First-principles data

formula & space group & case & theory & remark & result \\
\hline
BeWO$_{4}$ & F$\bar{4}$3m & - & r2SCAN & - & density 3.58 g/cm³; energy above competing phases 45 meV/atom; cohesive energy 6.34 eV/atom \\
LaNi$_{8}$P$_{2}$ & C2/m & - & r2SCAN & - & density 8.10 g/cm³; energy above competing phases 32 meV/atom; cohesive energy 4.84 eV/atom; states at Fermi level 0.59 per eV per atom \\
YAlAs$_{2}$ & P3m1 & - & r2SCAN & - & density 4.50 g/cm³; energy above competing phases 262 meV/atom; cohesive energy 4.32 eV/atom \\
ScPd$_{4}$ZnGa$_{2}$ & P4/mmm & - & r2SCAN & - & density 9.309 g/cm³; mean distance to the nearest neighbour 2.674 Å \\
amorphous GaInZnAlO$_{x}$ (Ga:In:Zn:Al = 67:18:9:6) & - & - & r2SCAN+rVV10 & a learned potential made the glass & density 5.46 g/cm³ \\
ZnAlAsS & Pmm2 & - & r2SCAN & - & density 3.90 g/cm³; energy above competing phases 45 meV/atom; cohesive energy 3.48 eV/atom \\
pyroxene SrMnGe$_{2}$O$_{6}$ & - & - & r2SCAN+U & - & density 4.87 g/cm³; energy above competing phases -19 meV/atom \\
amorphous Si61K30Na9 oxide & - & - & r2SCAN+rVV10 & a learned potential made the glass & density 2.28 g/cm³ \\
CdGaF$_{5}$ & C2/c & - & r2SCAN & - & density 4.82 g/cm³; energy above competing phases 18 meV/atom; cohesive energy 3.90 eV/atom \\
amorphous As–Sb–S (29 at.% As, 35 at.% Sb and 36 at.% S) & - & - & r2SCAN+rVV10 & a learned potential made the glass & density 4.60 g/cm³ \\
BaAu$_{4}$Bi$_{4}$ & I4/m & - & PBEsol & - & density 11.95 g/cm³; mean distance to the nearest neighbour 2.852 Å; lattice constant a 9.723 Å; lattice constant c 5.177 Å; mean distance from the Ba site to its 8 nearest neighbours 3.329 Å \\
Li$_{3}$NbO$_{3}$ & Pmn2$_{1}$ & - & r2SCAN & - & density 4.01 g/cm³; energy above competing phases 57 meV/atom; cohesive energy 5.10 eV/atom \\
CuAu$_{2}$GeP$_{2}$ & R$\bar{3}$m & - & r2SCAN+rVV10 & - & density 8.17 g/cm³; energy above competing phases 187 meV/atom; cohesive energy 3.77 eV/atom; states at Fermi level 0.17 per eV per atom \\
BaBi & P6$_{3}$/mmc & - & r2SCAN & - & density 6.31 g/cm³; cohesive energy 3.25 eV/atom; states at Fermi level 0.009 per eV per atom \\
amorphous Ni61Cu16Ca13Ti10 & - & - & r2SCAN & a learned potential made the glass & density 6.747 g/cm³; formation energy -0.056 eV/atom \\
BaGa(PO$_{4}$)$_{2}$ & C2/m & - & r2SCAN & - & density 4.08 g/cm³ \\
amorphous Sn38Ga32In30 oxide & - & - & r2SCAN+rVV10 & a learned potential made the glass & density 6.31 g/cm³ \\
TlLaO(CO$_{3}$) & P$\bar{6}$m2 & - & PBEsol & - & density 6.28 g/cm³; energy above competing phases 80 meV/atom \\
Nb-Hf-O glass (cation ratio Nb:Hf = 55:45) & - & - & r2SCAN+rVV10 & a learned potential made the glass & density 6.23 g/cm³ \\
BeAl$_{2}$Si$_{34}$C$_{36}$ & Cm & no spin & r2SCAN & - & density 3.19 g/cm³; cohesive energy 6.33 eV/atom \\
amorphous silicon titanium yttrium oxide (Ti/(Si+Ti+Y) = 0.09, Y/(Si+Ti+Y) = 0.06) & - & - & a learned potential & - & density 2.367 g/cm³; number density 65.120 atoms/nm³; mean coordination of the cations 4.134 \\
NaKPdH$_{2}$ & I4mm & - & r2SCAN & - & density 3.129 g/cm³; mean distance to the nearest neighbour 2.077 Å; lattice constant a 3.794 Å; mean distance from the Na site to its 5 nearest neighbours 2.762 Å \\
PbZrO$_{4}$ & I4$_{1}$/a & - & r2SCAN & - & density 8.23 g/cm³; energy above competing phases 46 meV/atom; cohesive energy 5.59 eV/atom \\
ordered Hf$_{0.75}$Zr$_{0.25}$N & P$\bar{6}$m2 & - & r2SCAN & - & density 12.06 g/cm³; energy above competing phases 0 meV/atom; cohesive energy 7.43 eV/atom; states at Fermi level 0.08 per eV per atom \\